Computed values

[r²SCAN] SrIrBe (P6_3/mmc): unit cell volume (Z = 2) = 119.9 Å³
[PET-OMat-S (machine-learned potential)] In2Ga2PSb3 (Amm2): unit cell volume = 490.8 Å³, number of formula units Z = 2
[r²SCAN] HfZrTi2Nb2N6 (C2): unit cell volume = 257.9 Å³, number of formula units Z = 2
[r2SCAN+rVV10] CuCdPtO4 (P2/m): unit cell volume (Z = 1) = 81.97 Å³
[rev-vdW-DF2] Ge5Se2I6 (C2/m): unit cell volume (26 atoms) = 810.2 Å³, volume per atom = 31.16 Å³
[PET-OMat-S (machine-learned potential)] VNi (Cmmm): unit cell volume = 95.98 Å³, number of formula units Z = 4
[r²SCAN] Sc5Ni (C2/m): unit cell volume = 261.9 Å³, number of formula units Z = 2
[HSEsol] V2AlC MAX phase (P63/mmc): unit cell volume (Z = 2) = 91.28 Å³, volume per atom = 11.41 Å³
[MACE-MPA-0 (machine-learned potential)] HfSnO4 (P2_1/c): unit cell volume = 151.9 Å³, number of atoms in the cell = 12
[HSE] Sr2Cu3Sn (R-3m): unit cell volume (hexagonal axes) = 403.4 Å³, number of formula units Z = 3, volume per atom = 22.41 Å³
[r²SCAN] double perovskite Ba2CaTeO6: unit cell volume (40 atoms) = 594.7 Å³, volume per atom = 14.87 Å³
[PBE+D3(BJ)] LiHP2O6 (R32): unit cell volume (hexagonal axes, Z = 3) = 203.2 Å³, volume per atom = 6.774 Å³
[GGA-PBE] CaNi2O4 (Cmcm): unit cell volume = 284.4 Å³, number of atoms in the cell = 28, volume per atom = 10.16 Å³
[r²SCAN] Fe5Co6Al (Immm): unit cell volume = 274.8 Å³, number of atoms in the cell = 24
[r2SCANh] ordered Li3Sb0.4As0.6 (P6_3/mmc): unit cell volume (40 atoms) = 697.2 Å³
[r²SCAN] Cu2Mn3O8 (C2/m): unit cell volume = 286.8 Å³, number of atoms in the cell = 26
[HSE] KLi2Sb (Fm-3m): unit cell volume (16 atoms) = 370.2 Å³
[MACE-MPA-0+D3(BJ) (machine-learned potential)] LaLuO3 (lanthanum lutetium oxide) (P3m1): unit cell volume (Z = 3) = 213.5 Å³
[r2SCAN+rVV10] FrSbPo2 (R-3m): unit cell volume (hexagonal axes, 12 atoms) = 509.5 Å³, volume per atom = 42.46 Å³
[r²SCAN] BaAu3GaS4 (Pnna): unit cell volume = 946.4 Å³, number of atoms in the cell = 36
[GGA-PBEsol] LiTiPdGa (F-43m): unit cell volume (16 atoms) = 222.2 Å³
[PET-OMat-S (machine-learned potential)] B4PAsSb2 (Pmm2): unit cell volume (Z = 1) = 123.9 Å³
[BEEF-vdW] Y2Mo2C3 (C2/m): unit cell volume (Z = 2) = 208.2 Å³
[GGA-PBEsol] Rb2MgCl4 (I4/mmm): unit cell volume (Z = 2) = 395.8 Å³